Ba₃SrTa₂O₉ in No. 164, +2.4% biaxial strain in the (10-10) plane, other dimensions held
functional: GGA-PBEsol
softest optical mode frequency at q = 0 (negative if unstable): -97.19 1/cm

La2MgPt2Al3 in Cm
functional: r²SCAN
bare plasma frequency ωpl: 3.29 eV
RMS Fermi velocity: 3.29 ×10⁵ m/s
bulk resistivity × electron mean free path: 17.3 ×10⁻¹⁶ Ω m²
lowest Drude plasma frequency: 2.74 eV
maximum plasma frequency: 3.78 eV
best-axis ρλ: 14.1 ×10⁻¹⁶ Ω m²

TaMnAl (101) surface in No. 63
functional: r²SCAN
workfunction: 4.39 eV

Hf₃CS₂ in No. 194
functional: r²SCAN
density ρ: 10.85 g/cm3
formation energy with respect to competing phases: 2 meV atom⁻¹
crystal binding energy relative to isolated atoms: 6.99 eV per atom
density of states at the Fermi level: 0.173 per eV per atom

Sc₃Ir₂Ag₃ in No. 189
functional: vdW-DF-cx
E_f: -0.54 eV per atom

Sr₂NiRh₃O₈ in No. 166
functional: r²SCAN
density ρ: 5.99 g/cm3
formation energy with respect to competing phases: 23 meV atom⁻¹
crystal binding energy relative to isolated atoms: 4.99 eV per atom
density of states at the Fermi level: 0.06 per eV per atom

HoWB₄ (211) surface in No. 55, terminated by HoWB₄ over HoWB₄
functional: r²SCAN
surface energy σ: 2.53 J/m²

K₃Cr₂P₃S₁₂ in No. 14
functional: vdW-DF3-opt2
remark: it relaxed far from the starting structure
calculated direct band gap: 1.49 eV

BaSrAg₂P₂ (0001) surface in No. 164, terminated by half a plane of Ba over AgP, from the bulk band edges
functional: HSE
remark: The ionisation energy lies outside the usual range, so it may be wrong
surface ionisation energy: 1.24 eV

VMoSn₃Te₁₀ in No. 8
functional: MACE-MPA-0 (machine-learned potential)
E_f: -0.18 eV per atom

CaYAuTe₃ in No. 62
functional: r2SCAN+rVV10 shifted to the HSE06 gap
calculated onset energy in excess of the band gap Eg: 0.08 eV
direct absorption onset at α = 10 μm⁻¹: 2.33 eV
linear absorption coefficient (direct transitions, 589 nm): 6.4 per μm
ideal PCE at 0.5 μm absorber thickness (direct transitions only): 26.1 %

beta-gallium(III) oxide, Ca-Zn pair (Ca(Ga)–Zn(Ga))
functional: HSE
remark: the host may rearrange around Ca_Ga–Zn_Ga(+1)
(+/0) level relative to the valence band maximum: 0.52 eV
(+/0) level's depth below the conduction band minimum: 3.66 eV

TaTiCN in No. 44
functional: MACE-MPA-0 (machine-learned potential)
remark: without LO-TO splitting
highest phonon wavenumber at q = 0 (without LO–TO splitting): 530 1/cm

La₆SnGe₂Te₃ in No. 12
functional: r2SCAN+rVV10
mean atomic volume: 33.4 A^3/atom

Pd6Te in R-3m, (01-12) surface
functional: r²SCAN
workfunction: 4.65 eV

CoRh₇ in No. 225
functional: r²SCAN
incompressibility: 268 GPa

HfO2 in Pca21, Sr on Hf's site next to Sr on Hf's site
functional: HSE
remark: the host may rearrange around Sr_Hf–Sr_Hf(+2); the host may rearrange around Sr_Hf(+2)
binding energy of the complex for Fermi level at the host's own trapped hole's level (isolated defects minus complex): -0.40 eV

CsNaTiO3 in Cmcm, interstitial O
functional: r2SCAN with HSE06 band edges
zero-phonon transition energy for hole capture by the q = -1 defect: 2.89 eV
Franck–Condon shift for hole capture at charge -1: 1.98 eV
emission peak energy for radiative hole capture in charge state -1: 0.90 eV
emission linewidth at 300 K for hole capture by the -1 charge state: 0.82 eV

BaSi₂As₂ in No. 105
functional: r2SCAN+rVV10
root-mean-square displacement of barium along the c axis at 298 K: 0.104 Å
root mean square atomic displacement (Ba, ⊥ c, 298 K): 0.112 Å
root-mean-square displacement of silicon along the c axis at 298 K: 0.085 Å
root mean square atomic displacement (Si, ⊥ c, 298 K): 0.086 Å
root-mean-square displacement of arsenic along the c axis at 298 K: 0.098 Å
root mean square atomic displacement (As, ⊥ c, 298 K): 0.086 Å

HfPd9Sn2 in P4/mmm
functional: DFT-LDA
E_f: -0.69 eV per atom

Ti₂Ni₂Pt₂ZnAl in No. 115
functional: r²SCAN
closest Pt–Al contact distance: 2.59 Å
closest Ti–Pt contact distance: 2.59 Å
closest Ni–Zn contact distance: 2.61 Å
closest Ti–Ni contact distance: 2.61 Å

C₁₃H₁₀N₄O in No. 2
functional: r2SCAN+rVV10 shifted to the HSE06 gap
direct absorption onset at α = 1 μm⁻¹: 4.20 eV
calculated onset energy in excess of the band gap Eg: 0.16 eV
direct absorption onset at α = 10 μm⁻¹: 4.38 eV
linear absorption coefficient (direct transitions, 589 nm): 0.00 per μm
ideal PCE at 0.5 μm absorber thickness (direct transitions only): 0.0 %

Eu/CdZnTe₂ (001) stack
functional: r²SCAN
interface energy E_int: -4.55 J/m²

Ti₈SiC₃ in No. 166, Ta on the Ti site (Ta(Ti)) (3-fold site), 1 in 16
functional: PET-OMat-S (machine-learned potential)
energy of substitution: 0.30 eV

BaLaAgSe2S in Cmcm, N on S's site, in the growth that favours it most
functional: r2SCAN+rVV10 with HSE06 band edges
energy of defect formation with the Fermi level at the gap centre: 3.12 eV

CaNi₄P₃ in No. 123
functional: r²SCAN
C_abs/V of a small sphere in water (400–700 nm): 20 μm²/μm³
C_abs/V of a small sphere in water (700–1350 nm): 8.8 μm²/μm³

KCdCl2F in P21/m
functional: r2SCAN+rVV10 shifted to the HSE06 gap
direct absorption onset at α = 1 μm⁻¹: 5.37 eV
calculated onset energy in excess of the band gap Eg: 0.25 eV
direct absorption onset at α = 10 μm⁻¹: 6.13 eV
linear absorption coefficient (direct transitions, 589 nm): 0.00 per μm
ideal PCE at 0.5 μm absorber thickness (direct transitions only): 0.0 %

ilmenite cadmium metastannate
functional: r²SCAN
cell parameter a: 5.476 Å
unit cell dimension c: 15.02 Å
density ρ: 7.129 g/cm3
avg. NN distance rNN: 2.087 Å
average bond length from Cd to its 6 closest atoms: 2.346 Å
observed: a = 5.454, c = 14.968 Å (ilmenite); CdSnO3 (perovskite type, Pnma): density = 7.615 g/cm³ (X-ray cell volume)

RhSi₃P₃ in No. 4
functional: r²SCAN
incompressibility: 132 GPa

RhBi₄ in No. 125
functional: r2SCAN+rVV10
density of states at the Fermi level with spin-orbit coupling: 0.41 per eV per atom

TiTeSe in P2/m
functional: r2SCAN+rVV10
remark: metallic, and in good metals electrons carry most of the heat
B/G: 1.54
longitudinal elastic wave velocity (vl): 3.23 km/s
shear sound velocity: 1.91 km/s
average sound speed v_avg: 2.11 km/s
Debye temperature TD: 215 K
κph,min: 0.46 W/mK

Cu2WO5 in C2/m
functional: r²SCAN
mh* along b: 3.2 m0
effective mass of holes at 4° to the a-axis: 6.7 m0
hole effective mass at 4 degrees from the direction perpendicular to the ab plane: 12 m0